Simulation summary

ErMnCo in No. 74, double counting: fixed, bands: r2scan, kelvin: 600, wavelength: 5000
functional: r2SCAN+DMFT at 600 K with a fixed double counting, paramagnetic, from the conductivity under 0.5 eV
plasma energy from the DMFT conductivity integrated up to 0.5 eV: 4.07 eV

Ba3SnO in Imma, holes
functional: r2SCAN with spin–orbit coupling
remark: The undoped crystal's own electrons and holes change the coefficient by 10 μV/K or more up to 10¹⁹ per cm³ at 300 K, up to 10²⁰ at 600 K and up to 10²⁰ at 900 K, and the second set's often at heavier doping and lower temperature too. Those values hang on the gap, and on giving electrons and holes the same relaxation time. r2SCAN can close a real gap
thermoelectric power at 300 K and a carrier density of 1e+18 cm⁻³: 9 μV K⁻¹
thermoelectric power at 300 K and a carrier density of 1e+19 cm⁻³: 86 μV K⁻¹
thermoelectric power at 300 K and a carrier density of 1e+20 cm⁻³: 55 μV K⁻¹
thermoelectric power at 300 K and a carrier density of 1e+21 cm⁻³: 36 μV K⁻¹

beta-TiBr<sub>3</sub>, evaluated at temperature T = 600 K
functional: r2SCAN+U+rVV10
lattice contribution to the thermal conductivity: 1.6 W/m·K
κ<sub>lat</sub> without phonon-isotope scattering: 1.6 W/m·K
phonon thermal conductivity for a grain size of 100 nm: 1.4 W/m·K
thermal diffusivity α (lattice only): 1.1 mm²/s
isochoric heat capacity per unit volume: 1.41 MJ/(m³ K)
anharmonic phonon linewidth as a percentage of phonon frequency (weighted by heat capacity): 6.7

MnC5O5I in Cmcm
functional: HSE06 hybrid DFT
computed E<sub>g</sub>: 3.73 eV

Cd<sub>2</sub>Sn<sub>2</sub>AsP<sub>3</sub> in No. 5
functional: r2SCAN with spin–orbit coupling
remark: The undoped crystal's own electrons and holes change the coefficient by 10 μV/K or more up to 10¹⁸ per cm³ at 900 K, and the second set's often at heavier doping and lower temperature too. Those values hang on the gap, and on giving electrons and holes the same relaxation time. r2SCAN usually makes a gap too narrow. HSE06 gives these bands a gap of 0.99 eV
intrinsic carrier conc. (T = 600 K): 1.9e+16 cm⁻³
intrinsic carrier conc. (T = 900 K): 3.2e+17 cm⁻³

NbFe<sub>4</sub>Sn in No. 216
functional: r2SCAN meta-GGA
ε<sub>1</sub> at 633 nm: 3.3
absorptive part ε<sub>2</sub> of the complex permittivity for 633 nm light: 29

LiCuGa<sub>2</sub>Se<sub>4</sub> in No. 121
functional: r2SCAN meta-GGA
nearest-neighbour Cu–Se distance: 2.41 Å
nearest-neighbour Ga–Se distance: 2.44 Å
nearest-neighbour Li–Se distance: 2.48 Å

AlSiPS in No. 156
functional: r2SCAN meta-GGA
r2SCAN-calculated gap in the absence of spin-orbit effects: 1.29 eV

Pb<sub>2</sub>SbI in No. 166
functional: r2SCAN+rVV10 shifted to the HSE06 gap
computed excess of the optical onset over the energy gap: 0.47 eV
direct optical absorption onset E<sub>onset</sub> at 10 μm⁻¹: 1.30 eV
direct absorption coefficient at 589 nm: 69 per μm
theoretical maximum power conversion efficiency of a 0.5 μm thick solar cell from direct absorption: 0.6 %

WCr2Pt8 in Immm
functional: r2SCAN meta-GGA
occupation n_5d per W atom: 4.8
band center ε_5d − E<sub>F</sub> of occupied W states: -3.85 eV
occupation n_3d per Cr atom: 4.8
band center ε_3d − E<sub>F</sub> of occupied Cr states: -1.95 eV
occupation n_5d per Pt atom: 8.9
band center ε_5d − E<sub>F</sub> of occupied Pt states: -3.69 eV

CuS<sub>2</sub>(110) in No. 205, outermost layer S, subsurface Cu<sub>2</sub>S<sub>2</sub>
functional: r2SCAN meta-GGA
outward displacement of the outermost S atoms relative to the slab centre: 0.06 Å

MgSc<sub>2</sub>Fe in No. 123
functional: HSEsol
computed E<sub>g</sub>: 0.00 eV